DFT results

1. Sr4BiAsO in I4mm: HSE calculated direct band gap 1.71 eV